DFT results

- Ba₅Sn₃ [I4/mcm], electrons as charge carriers: HSE06+SOC largest ratio of power factor to scattering time at 300 K 5.0 ×10¹⁰ W/(m K² s), largest ratio of power factor to scattering time at 600 K 9.6 ×10¹⁰ W/(m K² s), largest ratio of power factor to scattering time at 900 K 10 ×10¹⁰ W/(m K² s)
- BaSr₂In₂O₆ [I4/mmm]: r2SCAN+SOC spin splitting of the valence band 0.00 meV, valence-band spin-splitting coefficient α 0.00 eV Å, spin splitting of the conduction band 0.00 meV, spin-splitting parameter α of the conduction band 0.00 eV Å
- RbCd4P2As [R-3m]: DFT (r2SCAN) calculated energy band gap 0.27 eV
- P63/mcm Ti5Si3(10-10) on P21 HfZrO4(001) [ferroelectric hafnia (100)]: r2SCAN+rVV10 (remark: this method failed a lab check: work of separation) separation work 2.72 J m-2
- Cr₃(P₂O₇)₂ [P1̄]: r2SCAN+U average volume per atom 11.3 Å3/atom
- Hg₂TeSe [P4̄m2]: r2SCAN+rVV10 absorptive part of the interband relative permittivity at 0.5 eV 4.8, absorptive part of the interband relative permittivity at 0.75 eV 4.6, absorptive part of the interband relative permittivity at 1 eV 4.6, absorptive part of the interband relative permittivity at 1.25 eV 4.8, absorptive part of the interband relative permittivity at 1.5 eV 5.6, absorptive part of the interband relative permittivity at 2 eV 9.4
- F-43m InSb(110) on Cc Cu2SiSe3(010): r2SCAN+rVV10 separation work 0.49 J m-2, shortest nearest-neighbor distance across the interface 2.60 Å, interface dipole potential -0.51 eV
- V₃Si–ZnSe(110) interface: r2SCAN with HSE06 band edges (remark: this method failed a lab check: a barrier's change between two contacts on one III–V crystal; this method failed a lab check: a barrier's change between two nitrides or other such compounds on Si or Ge) barrier height Φ_Bn 0.904 eV, barrier height Φ_Bp 1.39 eV
- ScInS₂ [R3̄m]: r2SCAN0 calculated energy band gap 1.59 eV
- Ge4S5 [I4/m]: r2SCAN+rVV10 average volume per atom 19.4 Å3/atom
- K₂BaCdBr₆ [R3]: r2SCAN+rVV10 m_e* 0.51 m0
- Pt₇CuBi₂Sb₂ [I4/mmm]: DFT (r2SCAN) CIELAB lightness L* 83, CIELAB red-green coordinate a* 2, CIELAB b* 4, C*_ab 5
- Na₂SO₄-III, electrons as charge carriers: r2SCAN+SOC thermopower at 600 K for a doping level of 1e+18 cm⁻³ -500 uV/K, thermopower at 600 K for a doping level of 1e+19 cm⁻³ -305 uV/K, thermopower at 600 K for a doping level of 1e+20 cm⁻³ -129 uV/K
- NpSO₅, ultrathin sheet, +1.2% biaxial strain in its plane: DFT-PBEsol highest spin moment of any atom 0.768 μB, strain energy per atom 1.223 meV/atom, mean in-plane stress (σ_xx + σ_yy)/2 (negative in compression) 0.557 N/m
- Sr3MnNb2O9 [P-3m1]: r2SCAN+U ⟨V_Bader⟩(Sr) 16.8 Å3, ⟨V_Bader⟩(Mn) 8.8 Å3, ⟨V_Bader⟩(Nb) 8.7 Å3, ⟨V_Bader⟩(O) 13.6 Å3
- U₂RuC₂ [I4/mmm]: DFT (LDA) total magnetic moment per atom 0.00 μB per atom
- Cs3La3PuO8 [R-3m]: r2SCAN+U E_form -3.00 eV atom⁻¹
- CsKNb₂O₆ [R3m]: MACE-MPA-0 (machine-learned potential) (remark: doubtful: the cell is unstable against strain in DFT) elastic stiffness constant C11 151.4 GPa, elastic stiffness constant C12 54.51 GPa, elastic stiffness constant C13 25.88 GPa, elastic stiffness constant C33 169.4 GPa, elastic stiffness constant C44 14.48 GPa
- PtTeSe₄ [C2/m]: rVV10 G_VRH 13.90 GPa, aggregate Young's modulus Y (VRH) 37.10 GPa, Hill-averaged Poisson ratio 0.335
- ZrPtGe [F4̄3m]: DFT (r2SCAN) Kurtz–Perry effective second-harmonic generation coefficient d_KP 93.4 pm/V, largest second-harmonic generation d coefficient for all-parallel polarisations 128 pm/V, index of refraction 3.98, Miller's ratio 0.029 pm/V
- Ca₃AgO₄ [Pm3̄m]: DFT (r2SCAN) unscreened intraband plasma energy 3.28 eV, energy of the lowest plasmon mode 1.92 eV, transparency window width above the plasmon energy 2.55 eV, α_s (opaque sample) 55 %, fraction of daylight transmitted by a 10-nm-thick film 96 %, mean imaginary dielectric constant ε₂ due to interband transitions at wavelengths of 800 to 2500 nm 4.4
- Ir–Si(110) interface: r2SCAN with HSE06 band edges barrier height Φ_Bn 0.617 eV, barrier height Φ_Bp 0.502 eV [experiment: Ir on Si: Schottky barrier for electrons = 0.93 eV (n-type Si, contact is silicide formed by reaction of the metal), Schottky barrier for holes = 0.25 eV ((001) face, laterally homogeneous, image-force corrected, I/V)]
- Gd2Nb2PO7 [P1], far pair: hybrid DFT (HSE06) calculated largest eigenvalue gap in the neighborhood of the Fermi level 2.270 eV, calculated highest occupied to lowest unoccupied eigenvalue gap 2.270 eV, total spin magnetic moment of the cell 28 μB, highest spin moment of any atom 6.851 μB
- NH4NiPO4·6H2O [Pmn21]: r2SCAN+U+rVV10 ρ 2.02 g/cm3